First-principles data

Q: What does DFT-PBE give for substitutional P on the O site (site 1 of 3) in KLaO₆Ti₂ (No. 38) (dopant: P, 8.33%) (remark: doubtful: the moment doesn't fit the electron count, so bands are partly filled on this k-mesh)?
A: The computed energy of the lowest unoccupied state relative to the highest occupied state is 0.000 eV.

Task: estimate the DFT-PBE result for substitutional Au on the Mn site in NiAs-type MnSe (1 of 18 replaced).
Answer: computed energy of the lowest unoccupied state relative to the highest occupied state 0.000 eV

Task: estimate the DFT-PBEsol result for In substituting for Sn in SnGe3 (P-6m2) (25% In).
Answer: computed energy of the lowest unoccupied state relative to the highest occupied state 0.000 eV

Q: What does DFT-PBE give for Ga₃In₅N₈ (No. 81)?
A: The computed energy of the lowest unoccupied state relative to the highest occupied state is 0.101 eV.

Q: What does hybrid DFT (HSE06) give for a neutral W vacancy in MoSe₃TeW (No. 156) (24-atom supercell)?
A: The computed energy of the lowest unoccupied state relative to the highest occupied state is 0.158 eV.

Q: What does DFT-PBEsol give for GeRu₂Si (No. 4)?
A: The computed energy of the lowest unoccupied state relative to the highest occupied state is 0.148 eV.

Task: estimate the r²SCAN+rVV10 result for 2H graphite (C).
Answer: computed energy of the lowest unoccupied state relative to the highest occupied state 0.000 eV

Q: What does HSE06@PBE give for substitutional N on the O site (3-fold site) in Al₂GaInO₆ (No. 146) (dopant: N, 16.7%)?
A: The computed energy of the lowest unoccupied state relative to the highest occupied state is 1.989 eV, the total magnetization of the cell is 1 μB and the maximum local spin moment is 0.272 μB.

Task: estimate the DFT (r2SCAN) result for substitutional Sb on the Si site (next to 7 Co, 5 Ge and 1 Si) in Co₂GeSi (No. 4) (dopant: Sb, 25%).
Answer: computed energy of the lowest unoccupied state relative to the highest occupied state 0.000 eV

Task: estimate the DFT-PBE result for Ag₄SeTe (No. 7).
Answer: computed energy of the lowest unoccupied state relative to the highest occupied state 0.117 eV

Q: What does PBE0 give for substitutional P on the O site in scheelite-type O₄PbW (No. 88) (1 of 16 replaced)?
A: The computed energy of the lowest unoccupied state relative to the highest occupied state is 1.839 eV, the total magnetization of the cell is 1 μB and the maximum local spin moment is 0.312 μB.

Q: What does AM05 give for Cd₆SSe₃Te₂ (No. 156)?
A: The computed energy of the lowest unoccupied state relative to the highest occupied state is 0.089 eV.

Task: estimate the vdW-DF-cx result for substitutional P on the Se site in beta-Ag₂Se (1 of 8 replaced).
Answer: computed energy of the lowest unoccupied state relative to the highest occupied state 0.000 eV

Q: What does DFT-PBE give for a neutral Si vacancy (site 6 of 7) in Ge₈Si₇Sn (No. 1) (32-atom supercell)?
A: The computed energy of the lowest unoccupied state relative to the highest occupied state is 0.000 eV.

Task: estimate the DFT (LDA) result for As₃GaIn₅P₃ (No. 156).
Answer: computed energy of the lowest unoccupied state relative to the highest occupied state 0.000 eV

Q: What does r²SCAN+D3(BJ) give for substitutional Sb on the S site (site 6 of 6) in MgS₆Se₂Zn₇ (No. 156) (dopant: Sb, 16.7%)?
A: The computed energy of the lowest unoccupied state relative to the highest occupied state is 0.000 eV.

Q: What does DFT-PBEsol give for substitutional S on the Se site (site 8 of 8) in Cd₅Hg₂Se₈Zn (No. 1) (1 of 16 replaced)?
A: The computed energy of the lowest unoccupied state relative to the highest occupied state is 0.168 eV.

Q: What does DFT (LDA) give for a neutral Ti antisite on the Hf site in Hf₂S₆Ti (No. 164) (36-atom supercell)?
A: The computed energy of the lowest unoccupied state relative to the highest occupied state is 0.121 eV.

Q: What does HSEsol give for substitutional Cl on the Se site (site 1 of 3) in Se₃TeZn₄ (No. 156) (dopant: Cl, 16.7%)?
A: The computed energy of the lowest unoccupied state relative to the highest occupied state is 0.000 eV.

Q: What does r²SCAN+D3(BJ)-ATM give for a neutral As antisite on the Ga site (next to 1 As and 3 Sb) in Al₃AsGa₃Sb₅ (No. 1) (24-atom supercell)?
A: The computed energy of the lowest unoccupied state relative to the highest occupied state is 0.000 eV.

Task: estimate the DFT-PBE result for Br substituting for Te in PbSnSeTe (R3m) (1 in 7).
Answer: computed energy of the lowest unoccupied state relative to the highest occupied state 0.000 eV

Task: estimate the PBE0 result for substitutional C on the N site in AlGa₂N₄Sc (No. 111) (dopant: C, 25%).
Answer: computed energy of the lowest unoccupied state relative to the highest occupied state 2.379 eV, total magnetization of the cell 1 μB and maximum local spin moment 0.380 μB

Q: What does hybrid DFT (HSE06) give for Cd₂GeS₈SiZn₂ (No. 12)?
A: The computed energy of the lowest unoccupied state relative to the highest occupied state is 0.966 eV.

Q: What does DFT-PBEsol give for a substitutional Al dopant in lonsdaleite Ge (1 of 36 replaced)?
A: The computed energy of the lowest unoccupied state relative to the highest occupied state is 0.000 eV.